DFT results

r2SCAN+rVV10 predicts that tetragonal Bi2 Cd1 Ge1 in I-42d, tetragonal has an average net Bader charge per Cd atom of 0.24 e, an average net Bader charge per Ge atom of -0.05 e and an average net Bader charge per Bi atom of -0.09 e.